Q: What does r²SCAN give for ThZrN2Te (space group P21/m)?
A: The electrons per atom (filled shells, Th 6d) is 1.8, the band centre from the valence band top (filled shells, Th 6d) is -3.41 eV, the electrons per atom (filled shells, Th 5f) is 0.6, the band centre from the valence band top (filled shells, Th 5f) is -2.27 eV, the electrons per atom (filled shells, Zr 4d) is 2.1 and the band centre from the valence band top (filled shells, Zr 4d) is -3.48 eV.

Task: estimate the LDA result for ZrW2O8 (space group P-3m1).
Answer: electron effective mass 0.73 m_e

Task: estimate the r²SCAN result for NiRu4Ir (space group Amm2).
Answer: states at the Fermi level 0.82 per eV per atom

Task: estimate the r²SCAN result for Ni2Cu8Zn (space group C2/m).
Answer: plasma frequency 6.64 eV, rms Fermi velocity 6.99 ×10⁵ m/s, resistivity times mean free path 8.07 ×10⁻¹⁶ Ω m², lowest plasma frequency 6.34 eV, highest plasma frequency 6.88 eV and resistivity times mean free path along best axis 7.85 ×10⁻¹⁶ Ω m²

Task: estimate the r²SCAN result for Zn₁₁Y₃ (space group Immm, No. 71).
Answer: nearest neighbours (Zn–Zn) 2.47 Å and nearest neighbours (Y–Zn) 3.02 Å

Task: estimate the MACE-MPA-0 (machine-learned potential) result for Ti4NbN4 (space group I4/m).
Answer: shear modulus (Hill average) 139.3 GPa, Young's modulus (Hill average) 351.0 GPa, elastic constant C11 441.0 GPa, elastic constant C12 150.0 GPa, elastic constant C13 130.4 GPa and elastic constant C33 491.7 GPa

Q: What does r2SCAN with hybrid band edges give for the amorphous Al₂Hf₂O₇/GaAs interface (remark: a learned potential made the glass; this method failed its lab check)?
A: The electron barrier is 2.198 eV and the hole barrier is 3.213 eV.

Task: estimate the r2SCAN+U result for hollandite-type Cr₄RbO₈.
Answer: log moment slope with log volume 0.57 and hydrostatic bulk modulus 160 GPa

Task: estimate the r2SCAN+rVV10 result for β-BiCsS₂ (space group P2₁/c, No. 14).
Answer: mean Bader charge (Cs) 0.82 e, mean Bader charge (Bi) 1.21 e and mean Bader charge (S) -1.01 e

Task: estimate the HSE result for Ruddlesden-Popper PbBa₂O₄ (space group I4/mmm, No. 139).
Answer: theoretical least direct gap 3.11 eV

Q: What does r2SCAN+rVV10 give for VTe₄ (space group P4/mcc, No. 124)?
A: The magnetic moment is 0.00 μB/atom.

Q: What does PET-OMat-S (machine-learned potential) give for Tl₄SiGeS₁₀ (space group P1, No. 1) (remark: without LO-TO splitting)?
A: The highest zone-center phonon is 526 cm-1.